Calculations on Rb2CePmS4 (rubidium cerium promethium sulfide) [P2/m] with r2SCAN+rVV10 yield a site moments without the 4f moments of Pm (Ce) of 0.99 μB.